| formula | space group | system | method | remark | formation energy [eV per atom] |
|---|---|---|---|---|---|
| Mo2NiAl3 | R-3m, rhombohedral | - | LDA | - | -0.36 |
| NbPd2 | Immm | - | PET-OMat-S (machine-learned potential) | - | -0.42 |
| La2Pd4InGe3 | P-4m2, tetragonal | - | r2SCAN | - | -0.86 |
| La3SbPO | P21/m, monoclinic | - | r²SCAN+rVV10 | - | -2.15 |
| Zr2NbSb | P4/mmm, tetragonal | - | r2SCAN | - | -0.45 |
| Pd6Cu5Zn | Cmmm | - | r2SCAN | - | -0.24 |
| FrCuCm2S4 | Cmcm, orthorhombic | - | r²SCAN+rVV10 | - | -1.80 |
| Gd2MoO6 | I-42m, tetragonal | - | mBEEF | doubtful: it includes the strain energy of another functional's geometry | -3.13 |
| MnCu2 | Cmcm | - | r2SCAN | - | -0.05 |
| Sr16Zr3Ti11Sb2O48 | P1, triclinic | - | r²SCANh | - | -3.32 |
| La4Ir3 | I-43d, cubic | - | r2SCAN | - | -0.76 |
| Lu4Ir2AgAuC2 | I4/mmm, tetragonal | - | TPSS | doubtful: it includes the strain energy of another functional's geometry | -0.72 |
| Y2Hf4C3N3 | P2/c, monoclinic | (2,2) superlattice | PBEsol | - | -1.43 |
| Pb2HgSnS4 | Pmm2, orthorhombic | - | HSE06 | doubtful: it includes the strain energy of another functional's geometry | -0.34 |
| Sr2Mg3Ag | R-3m | - | r2SCAN | - | -0.13 |
| Sb4PTe7 | P-3m1, trigonal | - | r²SCAN+rVV10 | - | -0.02 |